Computed values

compound; space group; system; functional; remark; result; observed
MgPtZn2; I4/mmm; -; r2SCAN; -; "number of electrons in occupied 5d states per Pt atom 9.4; occupied Pt 5d band center relative to the Fermi level -3.63 eV; number of electrons in occupied 3d states per Zn atom 10; occupied Zn 3d band center relative to the Fermi level -7.71 eV"; -
Cs2KLaF6; P21/c; -; r2SCAN; -; "convex hull distance ΔE_hull 20 meV atom⁻¹; cohesive energy E_c 4.68 eV/atom; theoretical density 4.08 g cm⁻³"; -
Al3O3N; R-3m; Al vacancy, site 3a at 0 0 0; r²SCAN with HSE06 band edges; further charges may be stable; "(2-/3-) charge transition level above the VBM 2.36 eV; (2-/3-) charge transition level below the CBM 3.49 eV"; -
(100)-oriented Ti5AlSn2 surface; I4/mcm; 10.5 Å film; HSE06; -; electron work function 4.4 eV; -
ZnSn2Br6; C2/c; -; r²SCAN+rVV10; -; mean energy of the filled bromine 4p states measured from the valence band edge -2.36 eV; -
Hf4CoCu; P4/mmm; -; r2SCAN; -; "unscreened plasma energy of the conduction electrons 3.73 eV; lowest bare plasma energy over all polarisations 2.94 eV; position of the lowest plasmon resonance 16.55 eV; solar absorptance α_s (opaque) 43 %; VLT (10 nm film) 22 %; width of the photon-energy range with hyperbolic dispersion 0.00 eV"; -
8H-SiC; -; -; r2SCAN; -; CBM effective mass 0.37 mₑ; SiC (alpha, wurtzite, P63mc): electron mass = 0.6 m_e (300 K)
AgBiP2Se6; R-3; -; r²SCAN+rVV10 and r²SCAN; -; "centre wavenumber of the strongest Raman band 143 1/cm; area % of the strongest Raman peak 22; scattering efficiency of the strongest Raman line 6400 ×10⁻⁹ per cm per sr; total Raman scattering efficiency 29000 ×10⁻⁹ per cm per sr; directionally averaged high-frequency permittivity 9.01"; -
Cd2Ge2SbP3; C2; -; G0W0 with spin-orbit coupling; -; computed energy gap 1.0 eV; -
EuCu2Ge2; I4/mmm; -; r2SCAN; -; compression modulus 89 GPa; -
ZrSSe/MoxW1−xS2 (x = 0.25) van der Waals heterostructure; -; -; HSE06 with r²SCAN's spin-orbit shift; -; "computed energy gap of the bottom layer 2.05 eV; computed energy gap of the top layer 1.38 eV"; -
Mg2PaNpO8; Cmmm; -; r2SCAN; -; "number of electrons in occupied 5f states per Np atom 3.5; mean energy of the filled neptunium 5f states measured from the valence band edge -2.69 eV; number of electrons in occupied 2p states per O atom 4.7; mean energy of the filled oxygen 2p states measured from the valence band edge -2.69 eV"; -
TaVRuAl; F-43m; -; r²SCAN+SOC; -; "Ta orbital magnetic moment (spin quantization axis along a) 0.019 Bohr magnetons; V orbital magnetic moment (spin quantization axis along a) -0.050 Bohr magnetons; Ru orbital magnetic moment (spin quantization axis along a) 0.004 Bohr magnetons"; -
ordered Mg0.5Hg0.25Zn0.25S; P3m1; at 4 GPa; OFR2; -; computed energy gap 1.4 eV; -
AgCuCl6; R-3; at 3 GPa; LDA; -; near-Fermi-level density of states (DOS, window half-width ≈ 0.2 eV) 1.035 states/eV per atom; -
ordered In0.25Ga0.5Al0.25Sb; P3m1; -; PBEsol; -; V/N 30 A^3/atom; -